formula; symmetry; theory; result
Mg5In12Sn2; C2/m; r²SCAN; "cohesive energy 2.33 eV/atom; states at Fermi level 0.40 per eV per atom; unenhanced Sommerfeld coefficient 18.1 mJ/(mol K²); density 6.02 g/cm³; formation energy with spin-orbit coupling -0.023 eV/atom"
ordered Ba₀.₈₁₂₅Ca₀.₁₈₇₅; Amm2; r²SCAN; "cohesive energy 2.08 eV/atom; states at Fermi level 0.50 per eV per atom; unenhanced Sommerfeld coefficient 1.18 mJ/(mol K²); density 3.18 g/cm³"